First-principles data

[DFT-r2SCAN] Sr₂CuAu₄Ga₃ [P-4m2]: ε_2^inter(3 eV) = 6.1, ε_2^inter(5 eV) = 5.8
[PET-MAD-S 1.6 (machine-learned potential)] SrHg₂P₂ [P-3m1]: arithmetic mean of the Voigt and Reuss shear moduli = 25.00 GPa, E_Hill = 64.97 GPa, elastic stiffness constant C11 = 116.7 GPa, elastic stiffness constant C12 = 36.36 GPa, elastic stiffness constant C13 = 32.20 GPa, elastic stiffness constant C33 = 67.95 GPa
[r2SCAN+rVV10] Sr₂CaSe₃ [Immm]: K/μ = 1.50, v_l = 4.61 km s⁻¹, transverse wave speed c_T = 2.74 km s⁻¹, Debye sound velocity v_D = 3.03 km s⁻¹, Debye temperature = 294 K, theoretical minimum κ_L = 0.60 W m-1 K-1
[DFT-r2SCAN] Zr₃In/diamond (100): interfacial energy per unit area (γ_int) = 2.80 J m-2
[DFT-r2SCAN] GeIrTe [P2₁/c], at 600 K: frequency below which phonons contribute 50% of κ_L in 100 nm grains = 78 cm-1, frequency below which phonons contribute 90% of κ_L in 100 nm grains = 140 cm-1
[r2SCAN shifted to the HSE06 gap] ordered Mg₀.₅Cd₀.₅S [P4/mmm]: calculated onset energy in excess of the band gap E_g = 1.34 eV, direct absorption onset at α = 10 μm⁻¹ = 4.05 eV, α at 589 nm (direct transitions only) = 0.00 per μm, theoretical maximum power conversion efficiency of a 0.5 μm thick solar cell from direct absorption = 3.9 %
[r2SCAN with HSE06 band edges] beta-Li₃BN₂, Bᵢ defect (remark: further charges may be stable): unpaired electron count at charge +3 = 0.00, unpaired electron count at charge +1 = 0.00, unpaired electron count at charge 0 = 1, unpaired electron count at charge -1 = 0.00, unpaired electron count at charge -2 = 1, unpaired electron count at charge -3 = 0.00
[r2SCAN+rVV10] K₂UNp₂S₆ [C2/m]: electric field gradient V_zz at K = -1.41 ×10²¹ V/m², (V_xx − V_yy)/V_zz at the K site = 0.01, K NQCC (absolute value) = 2.06 MHz, highest nuclear quadrupole resonance frequency of potassium = 1.03 MHz
[DFT-r2SCAN] SrGdScZrS6 [Pmc21]: maximum on-site magnetic moment = 6.97 μB, μ_0M_s = 0.00 T, E(lowest non-FM order) − E(FM) = -2 meV per magnetic atom
[DFT-r2SCAN] delta-NbN, Bi as a dilute alloying solute (remark: it replaces Nb): dissolution energy at saturation = 4.54 eV, volume change = 16.8 Å³ per solute atom
[PET-OMat-S (machine-learned potential)] GdYSb₂ [R-3m]: lowest optical phonon frequency at Γ (imaginary shown as negative) = 95.98 cm-1
[DFT-r2SCAN] NbNiZn [Pmma]: reflectivity for light of wavelength 450 nm = 62 %, reflectivity for light of wavelength 550 nm = 59 %, reflectivity for light of wavelength 633 nm = 59 %, reflectivity for light of wavelength 650 nm = 59 %